DFT results

LaMoN$_3$ (Pmc2$_1$), -1.6% uniaxial strain along [010]; PBEsol; lowest optical phonon at the zone centre (negative if imaginary) -183.5 cm⁻¹
InS$_3$Y (Ama2); r2SCAN and r2SCAN+rVV10 (remark: signs depend on the cell's orientation); ions' part of the Pockels coefficient (r33) 2.61 pm/V; ions' part of the Pockels coefficient (r23) -2.69 pm/V; ions' part of the Pockels coefficient (r51) -0.22 pm/V; ions' part of the Pockels coefficient (r13) -0.10 pm/V; ions' part of the Pockels coefficient (r42) -0.65 pm/V
Cu2MgSnSe4 (I-4), (110) surface, ending in Se over CuMg, from the bulk band edges; HSE06; surface electron affinity 5.22 eV
BeMgTe$_4$Zn$_2$ (P3m1), neutral Te vacancy (next to 3 Mg and 1 Zn), 32-atom cell, from the pure elements; LDA (remark: doubtful: it includes the strain energy of another functional's geometry); formation energy 3.14 eV
ZrGe$_2$(010) on a SrWO$_4$(001) substrate; r2SCAN+rVV10 (remark: this method failed a lab check: work of separation); work of separation 1.60 J/m²
CMgSnY$_2$ (P4/mmm); r2SCAN; elastic constant (C11) 191 GPa; elastic constant (C12) 26.3 GPa; elastic constant (C13) 43.1 GPa; elastic constant (C33) 155 GPa; elastic constant (C44) 73.8 GPa; elastic constant (C66) 64.5 GPa
Cs$_4$P$_2$Zn (R-3m); HSE06; density 3.578 g/cm³; mean distance to the nearest neighbour 3.017 Å; lattice constant a 6.199 Å; lattice constant c 27.57 Å; mean distance from P to its nearest neighbour 2.218 Å
CrMoPt$_2$Ti$_4$ (P4/mmm); PBEsol; density of states within about 0.2 eV of the Fermi level 0.706 states/eV per atom; shear modulus (Hill average) 67.48 GPa; Young's modulus (Hill average) 182.0 GPa; elastic constant C11 300.5 GPa; elastic constant C12 158.9 GPa; elastic constant C13 136.7 GPa